With PBEsol, we obtain for Al2MgSe4 [P-42m] (atomic ordering with P222 symmetry) a configurational energy (P-42m ordering taken as zero) of 0.000 meV atom⁻¹.